First-principles data

| Compound | Symmetry | Case | Functional | Remark | Result |
|---|---|---|---|---|---|
| MgSnP2 | I-42d | bands: hse06, direction: fastest, kelvin: 300, field: 100, length: 50, height: 0.02 | ensemble Monte Carlo (on r²SCAN's valleys corrected by HSE06, with an input set by hand) | with an input chosen by hand | longitudinal electron mobility (∥ E, Monte Carlo) 140 cm²/(V s) |
| CsCuZrS3 | Cmcm | - | ensemble Monte Carlo (on r²SCAN's valleys corrected by HSE06) | with couplings borrowed from higher states | longitudinal electron mobility (∥ E, Monte Carlo) 46 cm²/(V s); average carrier energy for electrons under a 100 kV/cm applied field 0.0446 eV; electron ⟨v⟩ over the first 50 nm travelled at F = 100 kV/cm 0.42 10⁷ cm/s; v_drift (electrons, F = 100 kV/cm) 0.43 10⁷ cm/s |